rhombohedral carbon [R-3m]; r2SCAN+rVV10; reflectance (450 nm) 23 %; reflectance (550 nm) 23 %; reflectance (633 nm) 24 %; reflectance (650 nm) 24 %
monoclinic Nb3CTe3 [P2_1/m]; r²SCAN; reflectance (450 nm) 42 %; reflectance (550 nm) 46 %; reflectance (633 nm) 46 %; reflectance (650 nm) 46 %
cubic ZrNiRhAl [F-43m]; r²SCAN; reflectance (450 nm) 45 %; reflectance (550 nm) 40 %; reflectance (633 nm) 42 %; reflectance (650 nm) 43 %
Ag2SnSe3 [Imm2]; r2SCAN+rVV10; reflectance (450 nm) 24 %; reflectance (550 nm) 25 %; reflectance (633 nm) 27 %; reflectance (650 nm) 27 %
orthorhombic YPdGa2 [Cmcm]; r²SCAN; reflectance (450 nm) 48 %; reflectance (550 nm) 52 %; reflectance (633 nm) 54 %; reflectance (650 nm) 54 %
BaMgSn3 [I-4m2]; r²SCAN; reflectance (450 nm) 59 %; reflectance (550 nm) 56 %; reflectance (633 nm) 58 %; reflectance (650 nm) 58 %
tetragonal AgAu14Al [P4/mmm]; r²SCAN; reflectance (450 nm) 43 %; reflectance (550 nm) 66 %; reflectance (633 nm) 87 %; reflectance (650 nm) 88 %
tetragonal AgAu7Ga2Sb2 [I4/mmm]; r²SCAN; reflectance (450 nm) 72 %; reflectance (550 nm) 80 %; reflectance (633 nm) 80 %; reflectance (650 nm) 80 %
rhombohedral Ti4C [R-3m]; r²SCAN; reflectance (450 nm) 45 %; reflectance (550 nm) 45 %; reflectance (633 nm) 46 %; reflectance (650 nm) 47 %
orthorhombic Sc2Rh2In [Immm]; r²SCAN; reflectance (450 nm) 48 %; reflectance (550 nm) 50 %; reflectance (633 nm) 44 %; reflectance (650 nm) 43 %
trigonal Pt2SnSe3 [P-3m1]; r²SCAN; reflectance (450 nm) 49 %; reflectance (550 nm) 48 %; reflectance (633 nm) 50 %; reflectance (650 nm) 49 %
hexagonal LiMgTl [P6_3/mmc]; r²SCAN; reflectance (450 nm) 71 %; reflectance (550 nm) 67 %; reflectance (633 nm) 76 %; reflectance (650 nm) 77 %
orthorhombic V2Ru5As [Pbam]; r²SCAN; reflectance (450 nm) 66 %; reflectance (550 nm) 65 %; reflectance (633 nm) 65 %; reflectance (650 nm) 65 %
orthorhombic La2Cu3In [Fmmm]; r²SCAN; reflectance (450 nm) 44 %; reflectance (550 nm) 55 %; reflectance (633 nm) 65 %; reflectance (650 nm) 68 %
hexagonal Zr4Ti3 [P6_3/m]; r²SCAN; reflectance (450 nm) 61 %; reflectance (550 nm) 61 %; reflectance (633 nm) 62 %; reflectance (650 nm) 61 %
SrMgGa [P4/nmm]; r²SCAN; reflectance (450 nm) 45 %; reflectance (550 nm) 62 %; reflectance (633 nm) 61 %; reflectance (650 nm) 60 %
tetragonal TiTaSe [P4/nmm]; r2SCAN+rVV10; reflectance (450 nm) 42 %; reflectance (550 nm) 43 %; reflectance (633 nm) 41 %; reflectance (650 nm) 41 %
orthorhombic SmPtGe2 [Immm]; r²SCAN; reflectance (450 nm) 47 %; reflectance (550 nm) 47 %; reflectance (633 nm) 49 %; reflectance (650 nm) 50 %
InGaTe [P3m1]; r2SCAN+rVV10; reflectance (450 nm) 73 %; reflectance (550 nm) 68 %; reflectance (633 nm) 73 %; reflectance (650 nm) 72 %
cubic AgZn7 [Fm-3m]; r²SCAN; reflectance (450 nm) 86 %; reflectance (550 nm) 89 %; reflectance (633 nm) 90 %; reflectance (650 nm) 90 %
orthorhombic Cu3Ag2Au3 [Immm]; r²SCAN; reflectance (450 nm) 54 %; reflectance (550 nm) 68 %; reflectance (633 nm) 78 %; reflectance (650 nm) 80 %
cubic Lu4Ru7Ge6 [Im-3m]; r²SCAN; reflectance (450 nm) 46 %; reflectance (550 nm) 53 %; reflectance (633 nm) 54 %; reflectance (650 nm) 55 %
tetragonal La2Ir3PdAl4 [P-4m2]; r²SCAN; reflectance (450 nm) 56 %; reflectance (550 nm) 51 %; reflectance (633 nm) 52 %; reflectance (650 nm) 52 %
AgAu8Zn6 [R-3]; r²SCAN; reflectance (450 nm) 71 %; reflectance (550 nm) 79 %; reflectance (633 nm) 80 %; reflectance (650 nm) 81 %